{"formula": "scandium zirconium nitride Sc20Zr7N26", "sg": "R-3m, no. 166", "xc": "r2SCAN", "energy width ΔE of the transparent range above the lowest plasmon resonance [eV]": 0.00, "width of the hyperbolic energy window [eV]": 0.00, "metric chroma (C*)": 25, "L* value": 39, "CIELAB a*": 20, "b*": -16}